Calculated properties

With r²SCAN, we obtain for O₃TcYb (space group R3c) a magnetisation of 0.58 T and a spin polarisation at Fermi level of -100 %.

With r2SCAN+rVV10, we obtain for GeNp₃S₈Tl₃ (space group R3̄m) a magnetisation of 0.28 T.

Calculations on C₂KO₆Yb (space group C2/c) with r²SCAN yield a magnetisation of 0.092 T.

Calculations on NaO₆Pt₃ (space group Cmmm) with r²SCAN yield a magnetisation of 0.063 T and a spin polarisation at Fermi level of -51 %.